DFT results

rock-salt TiC [Fm-3m] | MS2 | cell volume V (8 atoms) 80.99 Å³
sigma-phase AlTa2 | PET-OMATPES (a learned potential that was trained on r2SCAN), at its own relaxed structure and not DFT's | cell volume V (30 atoms) 509.4 Å³